Formula; Space group; Method; Result
Rb2NaPuCl6; P21/c; r2SCAN+U; "energy above hull 15 meV/atom; density 3.50 g/cm³"
MgPtCuAu; Pmmm; r²SCAN; "plasma frequency 5.71 eV; rms Fermi velocity 9.91 ×10⁵ m/s; resistivity times mean free path 15.8 ×10⁻¹⁶ Ω m²; lowest plasma frequency 4.78 eV; highest plasma frequency 6.13 eV; resistivity times mean free path along best axis 13.3 ×10⁻¹⁶ Ω m²"
WTe2; P-6m2; r2SCAN+rVV10; "field gradient Vzz (W) -19.5 ×10²¹ V/m²; field gradient's asymmetry (W) 0.00; field gradient Vzz (Te) -17.6 ×10²¹ V/m²; field gradient's asymmetry (Te) 0.00"
Sc5MgIn3; P63/mcm; r²SCAN; "nearest neighbours (Sc–In) 2.91 Å; nearest neighbours (Mg–Mg) 3.11 Å; nearest neighbours (Sc–Sc) 3.11 Å"